We ran r2SCAN meta-GGA on VNiSb (F4̄3m, no. 216) and found that its volume of the conventional unit cell is 202.3 Å³ and its number of formula units Z is 4.

We ran r²SCANh on Li₇NbO₆ (R3, no. 146) and found that its cell volume (hexagonal axes, 42 atoms) is 380.9 Å³.